r²SCAN gives NbW4Si10 (space group I4/mmm, no. 139) a bulk modulus of 223 GPa.

r²SCAN+U gives Ba3Fe2ScO9 (space group P-3m1) a bulk modulus of 135 GPa.

PET-MAD-S 1.6 (machine-learned potential) gives spinel SnGe2N4 a bulk modulus of 212 GPa.

HSE06 predicts that Co4Al3Si (space group R3) has a bulk modulus of 196 GPa.

r²SCAN gives Ca3YPd4 (space group Pm, no. 6) a bulk modulus of 61 GPa.

r²SCAN+rVV10 gives Mg2Al2Te2Se3 (space group P-3m1) a bulk modulus of 34 GPa.

PBEsol gives MnNi2Pt9 (space group P-3m1, no. 164) a bulk modulus of 262 GPa.

PBEsol gives Cu5Ga (space group Cmmm, no. 65) a bulk modulus of 157 GPa.

r²SCAN predicts that Ba4Ti3O10 (space group Fmm2, no. 42) has a bulk modulus of 105 GPa.

r²SCAN gives SmPt3B (space group P4mm) a bulk modulus of 191 GPa.

r²SCAN+U gives MnPd3O6 (space group Cmmm, no. 65) a bulk modulus of 198 GPa.

r²SCAN predicts that Pt9In2Sn (space group P4/mmm, no. 123) has a bulk modulus of 220 GPa.